Calculated properties

| Formula | Symmetry | System | Method | Remark | Result |
|---|---|---|---|---|---|
| IrF₃(10-14) (R-3c)/Lu₂Sn₂O₇(110) (Fd-3m) interface | - | - | r2SCAN+rVV10 with HSE06 band edges | - | valence offset (film less substrate) 1.31 eV; conduction offset (film less substrate) 0.09 eV |
| Na₅AgO₄ | C2/m | - | r2SCAN | - | field gradient Vzz (Ag) 3.66 ×10²¹ V/m²; field gradient's asymmetry (Ag) 0.13; field gradient Vzz (O) 13.7 ×10²¹ V/m²; field gradient's asymmetry (O) 0.30; quadrupole coupling size (O) 8.49 MHz; highest NQR line (O) 2.50 MHz |
| Li₄ErTm₃Te₈ | R-3m | - | r2SCAN+rVV10 shifted to the HSE06 gap | 4f levels left out | calculated onset above band gap 1.29 eV; onset of direct absorption at 10 per μm 2.98 eV; direct absorption at 589 nm 0.00 per μm; efficiency of an ideal solar cell 0.5 μm thick by direct absorption 3.0 % |
| La₄SbP₂Se | P2/m | - | r2SCAN+rVV10 | - | colour CIELAB (L*) 62; colour CIELAB (a*) 1; colour CIELAB (b*) -3; colour CIELAB (C*) 3 |
| ZrHgTe2 | R-3m | - | PBEsol | - | volume 28.3 Å³/atom |
| glassy tantalum-oxygen (28.6 at.% Ta and 71.4 at.% O) | - | phosphorus at the tantalum position (P_Ta), mean over sites | HSE06 | this method failed its lab check; a learned potential made the glass; only 1 of 6 sites gave a value | effective correlation energy U (charge -1) -1.71 eV |
| CuAuAl2S4 | I-42m | - | HSE06 | - | energy of formation -0.82 eV/atom |
| BaY₂ZnSe₅ | I4/mcm | - | PBEsol | - | energy of formation -1.65 eV/atom |
| Sc₃InS₆ | R3 | conduction-band electrons | r2SCAN + spin-orbit coupling | - | Seebeck coefficient at 600 K (doping 1e+18 per cm³) -698 μV/K; Seebeck coefficient at 600 K (doping 1e+19 per cm³) -500 μV/K; Seebeck coefficient at 600 K (doping 1e+20 per cm³) -303 μV/K; Seebeck coefficient at 600 K (doping 1e+21 per cm³) -117 μV/K |
| Sr₄Sn₄O₁₁ | Pm | conduction-band electrons | r2SCAN + spin-orbit coupling | The undoped crystal's own electrons and holes change the coefficient by 10 μV/K or more up to 10¹⁹ per cm³ at 600 K and up to 10¹⁹ at 900 K, and the second set's often at heavier doping and lower temperature too. Those values hang on the gap, and on giving electrons and holes the same relaxation time. r2SCAN usually makes a gap too narrow. HSE06 gives these bands a gap of 0.64 eV | Seebeck coefficient at 600 K (doping 1e+18 per cm³) -217 μV/K; Seebeck coefficient at 600 K (doping 1e+19 per cm³) -250 μV/K; Seebeck coefficient at 600 K (doping 1e+20 per cm³) -103 μV/K |
| Ta₄Cr₂Al₃C₃ | C2/c | - | r2SCAN | - | states at the Fermi level per eV per atom of its element (Ta 5d) 0.39; states at the Fermi level per eV per atom of its element (Cr 3d) 0.73; states at the Fermi level per eV per atom of its element (Al 3p) 0.11; states at the Fermi level per eV per atom of its element (C 2p) 0.072 |
| Ge6H16O4P2 | P-1 | - | DD-r2SCANH | - | calculated band gap 5.21 eV |